Computed values

| formula | symmetry | experiment | theory | result |
|---|---|---|---|---|
| CdLuRbTe3 | Cmcm | - | HSE | calculated Eg (direct) 2.23 eV |
| zinc oxide | R3m | ZnO (P63mc): band gap 3.44 eV (0 K, direct); ZnO (wurtzite, P63mc): band gap 3.35 eV (300 K, direct) | HSE | calculated Eg (direct) 2.46 eV; bandgap calculated with spin–orbit coupling (SOC) 2.43 eV |